At the revPBE+D3(BJ) level, Al2 As1 P1 (space group #160) shows a unit cell volume (hexagonal axes, 12 atoms) of 250.8 Å³.
At the DFT (PBEsol) level, TiMo5 (space group P2/m) shows a unit cell volume (Z = 1) of 91.58 Å³.
According to r2SCAN+U, ThVF6 (space group Fm-3m) has a unit cell volume of 641.3 Å³, a number of formula units Z of 4 and a volume per atom of 20.04 Å³.
At the DFT (r2SCAN) level, Mg1 Se2 Zn1 (space group #123) shows a unit cell volume of 78.62 Å³, a number of formula units Z of 1 and a volume per atom of 19.66 Å³.
At the PET-OMAD-S (machine-learned potential) level, Cu3As (copper(I) arsenide) (space group #194) shows a unit cell volume (8 atoms) of 108.0 Å³.
At the DFT (PBEsol) level, NaCl-type scandium monoantimonide shows a unit cell volume of 196.0 Å³, a number of formula units Z of 4 and a volume per atom of 24.50 Å³.
At the DFT (r2SCAN) level, Sr4RhAg2 (space group C2/m) shows a unit cell volume of 471.7 Å³ and a number of formula units Z of 2.
According to DFT (PBEsol), Mg1 Pb1 Se2 (space group #123) has a unit cell volume (Z = 1) of 99.87 Å³.
At the r2SCAN+SOC level, Pd4AuCuSn2 (space group Pmmm) shows a unit cell volume (8 atoms) of 129.2 Å³ and a volume per atom of 16.15 Å³.
According to RPBE, ZnO (space group F-43m) has a unit cell volume (Z = 4) of 102.7 Å³.
At the DFT (PBE) level, Ag4 Cd1 Ga1 La2 (space group #166) shows a unit cell volume (hexagonal axes) of 562.4 Å³ and a number of formula units Z of 3.
According to DFT (PBEsol), Cd3HgSe4 (space group R3m) has a unit cell volume (hexagonal axes) of 682.4 Å³, a number of atoms in the cell of 24 and a volume per atom of 28.43 Å³.